Computed values

Compound  Symmetry  Method  Result
AlB2-type LuB2  P6/mmm  PET-OMAD-S (machine-learned potential)  conventional cell volume 32.77 Å³; number of atoms in the cell 3; volume per atom 10.92 Å³
CdZnSi₂As₄  I4̄, #82  HSE06 hybrid DFT  cell volume V 365.0 Å³; number of formula units Z 2; volume per atom 22.81 Å³